CrRuLaSi2 [I-4m2, tetragonal] by PET-OMat-S (machine-learned potential) => V/N 18 Å³/atom
NaGe2N3 [Cmc2_1, orthorhombic], conduction-band electrons by r2SCAN with spin–orbit coupling => peak τ-scaled power factor σS²/τ at room temperature 2.2 ×10¹⁰ W/(m K² s), peak τ-scaled power factor σS²/τ at 600 K 6.0 ×10¹⁰ W/(m K² s), peak τ-scaled power factor σS²/τ at 900 K 11 ×10¹⁰ W/(m K² s)
Be4SiP2Se3 [I-4m2], temperature: 300 by Boltzmann equation in PET-MAD, on a structure that the potential relaxed and DFT didn't => coherence (tunnelling) conductivity normalised to total κL at room temperature (BTE, MLIP force constants) 0.25 %, proportion of heat-carrying phonon scattering due to 4-phonon interactions at room temperature (Peierls-Boltzmann equation, machine-learning force field) 5.7 %, mean free path above which phonons carry half of the heat at room temperature (Boltzmann transport, machine-learned potential) 156.4 nm, a-axis lattice thermal conductivity at room temperature (BTE, machine-learned potential) 72.06 W/mK, κph,b (300 K, MLIP + BTE) 72.06 W/mK, phonon thermal conductivity along the c axis at room temperature from the BTE with an ML potential 34.94 W/mK
BeNi3Sc2 [R-3m, rhombohedral], spin-orbit: if heavy by isotropic Eliashberg theory in r2SCAN => superconducting transition temperature from isotropic Eliashberg theory 0.0 K
Sr2CaB2O6 [C2/m, monoclinic], at 600 K by r2SCAN => third- to second-order force ratio F3/F2 in percent at classical thermal displacements 19, four-phonon share of heat-carrying phonon scattering in per cent 21, percentage contribution of tunneling to thermal conductivity 30
BiYO3 [R3c, rhombohedral], Bi-on-Y antisite defect by r2SCAN with HSE06 band edges (remark: further charges may be stable) => ZPL position for electron capture by a center of charge +2 2.78 eV, relaxation energy for electron capture in charge state +2 1.23 eV, mean phonon energy ħω for electron capture at q = +2 66 meV, lower-bound Huang-Rhys factor for capture of an electron by the defect with charge +2 18.8, photoluminescence peak energy for radiative recombination of a conduction-band electron with the defect in charge state +2 1.55 eV
Zr7CeO16 [P1, triclinic] by r2SCAN with spin–orbit coupling => spin splitting of the valence band 8 meV, conduction band spin-splitting energy 13 meV
Bi6SiTe10 [R-3m, rhombohedral] by HSE06 => theoretical electronic band gap 0.9 eV
CdHg2Se3 [Cc, monoclinic] by r2SCAN+rVV10 => enthalpy of formation -0.4 eV atom⁻¹
Li3RuO4 [P2/c] by r2SCAN => hole effective mass at 15° from the c axis 5.6 mₑ, hole mass 15° off the bc-plane normal 8.2 mₑ, hole mass along the b-axis 26 mₑ
In0.125Al0.875P/GaP on GaAs0.3125P0.6875(001) by HSE06 with spin–orbit coupling => conduction band discontinuity ΔEc (positive if higher in GaP) 0.347 eV, valence band discontinuity ΔEv (positive if higher in In0.125Al0.875P) -0.521 eV, theoretical band gap Eg of In0.125Al0.875P 2.208 eV, theoretical band gap Eg of GaP 2.034 eV
beta-Ga2O3 [C2/m, monoclinic], pair made of S on the O site and Si on the Ga site by HSE06 => M_tot (q = +3) 0 Bohr magnetons, M_tot (q = +1) 0 Bohr magnetons
high-pressure orthorhombic FeP4 by r2SCAN => energy above the hull (EAH) 27 meV per atom, cohesive energy Ec 3.97 eV atom⁻¹, ρ 4.24 g/cm3 [measured: density 4.22 g/cm³ (orthorhombic high-pressure (p), 298 K, X-ray density)]
Au5Ag4Pd2 [C2/m, monoclinic] by r2SCAN => imaginary part of the interband dielectric function at 0.5 eV 65, imaginary part of the interband dielectric function at 0.75 eV 33, imaginary part of the interband dielectric function at 1 eV 23, imaginary part of the interband dielectric function at 1.25 eV 16, imaginary part of the interband dielectric function at 1.5 eV 13, imaginary part of the interband dielectric function at 2 eV 10
AuKH3 [P4/mbm, tetragonal], (102) facet by r2SCAN+rVV10 => surface formation energy 0.3 J m-2
TaLaNaKO5 [P4/nmm, tetragonal], (001) facet by r2SCAN => surface formation energy 0.6 J m-2
pyrochlore Zr2La2O7, La vacancy by HSE06 => (+3/+2) thermodynamic transition level above the valence band edge 0.50 eV, (+3/+2) thermodynamic transition level below the conduction band edge 5.10 eV
Cd2SiS4 [I-42m, tetragonal] by DD-r2SCANH => theoretical lowest direct band-gap energy E_dir 4.376 eV
InPt6Pd2 [P4_2/mnm, tetragonal] by r2SCAN => V/N 16 Å³/atom
ZrTaNb [Imma] by r2SCAN => λ_dip (reflectance) 690 nm, dip reflectivity R_dip 56 %
TlGeSbSe3 [P2_1/m, monoclinic] by r2SCAN+rVV10 => occupation n_6s per Tl atom 1.9, occupied Tl 6s band center relative to the valence band maximum -5.17 eV, occupation n_6p per Tl atom 1.0, occupation n_4s per Ge atom 1.7, occupied Ge 4s band center relative to the valence band maximum -7.45 eV, occupation n_4p per Ge atom 2.2
wurtzite ZnO [P63mc], S on O's site next to a vacancy of Zn by HSE06 (remark: S_O–v_Zn(+4) can rearrange into a lower defect; S_O–v_Zn(+4) may not be converged; S_O–v_Zn can rearrange into a lower defect) => M_tot (q = +4) 0 Bohr magnetons
Bi3AgO6 [P2/m, monoclinic] by r2SCAN => stiffness matrix element C44 21.8 GPa, stiffness matrix element C55 32.1 GPa, stiffness matrix element C66 27.6 GPa, stiffness matrix element C15 -8.5 GPa, stiffness matrix element C25 -5.6 GPa, stiffness matrix element C35 -33.3 GPa
TcCuF7 [C2/c, monoclinic] by r2SCAN+U => enthalpy of formation -2.2 eV atom⁻¹
LaPd2Au [Pmma] by r2SCAN => a-axis lattice constant 5.412 Å, b-axis length 4.362 Å, unit cell dimension c 6.978 Å
Pt2Ge [I4/mmm, tetragonal] by r2SCAN => stiffness matrix element C11 265 GPa, stiffness matrix element C12 204 GPa, stiffness matrix element C13 161 GPa, stiffness matrix element C33 224 GPa, stiffness matrix element C44 52.7 GPa, stiffness matrix element C66 138 GPa
InAs/Al0.25Ga0.75As0.0625Sb0.9375 on InAs(001) by HSE06 with spin–orbit coupling => conduction band discontinuity ΔEc (positive if higher in Al0.25Ga0.75As0.0625Sb0.9375) 1.03 eV, valence band discontinuity ΔEv (positive if higher in InAs) -0.469 eV, theoretical band gap Eg of InAs 0.300 eV, theoretical band gap Eg of Al0.25Ga0.75As0.0625Sb0.9375 0.861 eV
SrYAuSeTe2 [Cmcm] by HSE06 => theoretical electronic band gap 1.4 eV
C6H4Cl2N2NiS [Pmma, orthorhombic] by r2SCAN+rVV10 => first-neighbor distance r(C–H) 1.08 Å, first-neighbor distance r(C–N) 1.35 Å, first-neighbor distance r(N–S) 1.62 Å, first-neighbor distance r(Ni–N) 2.08 Å, first-neighbor distance r(Ni–Cl) 2.41 Å
Mn3Nb3GeSiB [P-6, hexagonal] by PBEsol => V/N 13 Å³/atom
Pa2SbN2 [I4/mmm] by HSE06 => magnitude of the largest Pa magnetic moment within atomic spheres 0.28 Bohr magnetons
Tm2PrK3Se6 [C2/m, monoclinic] by r2SCAN+rVV10 shifted to the HSE06 gap => refractive index at 589 nm normal to the ab plane 2.30, refractive index along the b axis at 589 nm 2.48, index of refraction along a at a wavelength of 589 nm 2.48